Simulation summary

At the r2SCAN+U level, Fr₂KCrF₆ (#225) shows a spacing between the uppermost valence band and the next one of like spin of 0.00 eV and an E_VBM − E_VBM(opposite spin) of 2.21 eV.

According to r2SCAN+rVV10, C20H16N14Ni (P-1) has a spacing between the uppermost valence band and the next one of like spin of 0.48 eV and an E_VBM − E_VBM(opposite spin) of 0.40 eV.

At the r2SCAN+U level, CaFeInO4 (Cmcm) shows a spacing between the uppermost valence band and the next one of like spin of 0.08 eV.

According to r2SCAN, Ba₂FeScAsO₃ (#129) has a spacing between the uppermost valence band and the next one of like spin of 0.36 eV.

At the r2SCAN+U level, Na₃Ni(CO₃)(PO₄) (#11) shows a spacing between the uppermost valence band and the next one of like spin of 0.00 eV.

According to r2SCAN+U, TiV₂O₄ (#227) has a spacing between the uppermost valence band and the next one of like spin of 0.00 eV.

At the r2SCAN+U level, RbAcCoO₄ (#11) shows a spacing between the uppermost valence band and the next one of like spin of 0.01 eV.

According to r2SCAN, TlRu(HF2)F4 (P1) has a spacing between the uppermost valence band and the next one of like spin of 0.65 eV.

At the r2SCAN level, RaRu₂O₆ (#162) shows a spacing between the uppermost valence band and the next one of like spin of 0.58 eV.

At the r2SCAN level, SrCu2(BO3)2 (I-42m) shows a spacing between the uppermost valence band and the next one of like spin of 0.00 eV.

At the r2SCAN level, CuAs2O6 (C2/c) shows a spacing between the uppermost valence band and the next one of like spin of 0.53 eV.

At the r2SCAN+U level, Fe₁₀OF₁₉ (#1) shows a spacing between the uppermost valence band and the next one of like spin of 0.14 eV and an E_VBM − E_VBM(opposite spin) of 0.00 eV.

At the r2SCAN level, NaCuPtO₄ (#74) shows a spacing between the uppermost valence band and the next one of like spin of 0.11 eV.

According to r2SCAN, Mg6MnS8 (Fm-3m) has a spacing between the uppermost valence band and the next one of like spin of 0.00 eV.

At the r2SCAN level, AgCrTiSe₄ (#46) shows a spacing between the uppermost valence band and the next one of like spin of 0.01 eV.

According to r2SCAN, Li3Mg2IrO6 (C2/m) has a spacing between the uppermost valence band and the next one of like spin of 0.32 eV.

At the r2SCAN level, Sr₂LaPuO₆ (#14) shows a spacing between the uppermost valence band and the next one of like spin of 0.00 eV.

According to r2SCAN+rVV10, Tl₂ReCl₂F₄ (#12) has a spacing between the uppermost valence band and the next one of like spin of 0.23 eV.

According to r2SCAN, Na3CeSb2S6 (C2/m) has a spacing between the uppermost valence band and the next one of like spin of 1.10 eV and an E_VBM − E_VBM(opposite spin) of 1.10 eV.

At the r2SCAN level, TmAcNpO₆ (#163) shows a spacing between the uppermost valence band and the next one of like spin of 0.00 eV and an E_VBM − E_VBM(opposite spin) of 0.70 eV.

According to r2SCAN+U, CsCoInF₆ (#74) has a spacing between the uppermost valence band and the next one of like spin of 0.13 eV.

According to r2SCAN, CuMg₉O₁₀ (#12) has a spacing between the uppermost valence band and the next one of like spin of 0.50 eV.

At the r2SCAN+rVV10 level, Na₂CeBiSe₄ (#10) shows a spacing between the uppermost valence band and the next one of like spin of 1.30 eV and an E_VBM − E_VBM(opposite spin) of 1.30 eV.

According to r2SCAN, Ba2SrIrO6 (Fm-3m) has a spacing between the uppermost valence band and the next one of like spin of 0.23 eV.

According to r2SCAN, SrCuTeO₅ (#15) has a spacing between the uppermost valence band and the next one of like spin of 0.01 eV.

According to r2SCAN, Gd₃MnAlS₇ (#173) has a spacing between the uppermost valence band and the next one of like spin of 0.00 eV.

At the r2SCAN level, BaCr₂S₄ (#59) shows a spacing between the uppermost valence band and the next one of like spin of 0.00 eV.

At the r2SCAN+U level, Rb₂KCo₂F₇ (#44) shows a spacing between the uppermost valence band and the next one of like spin of 0.00 eV.

According to r2SCAN+rVV10, CuS₂Cl₆ (#2) has a spacing between the uppermost valence band and the next one of like spin of 0.47 eV.

At the r2SCAN+U level, Ni₂NbBO₆ (#62) shows a spacing between the uppermost valence band and the next one of like spin of 0.00 eV.

At the r2SCAN+rVV10 level, Cs₂CuBr₄ (#62) shows a spacing between the uppermost valence band and the next one of like spin of 0.00 eV.

According to r2SCAN+U, BaMnO₃ (#187) has a spacing between the uppermost valence band and the next one of like spin of 0.07 eV.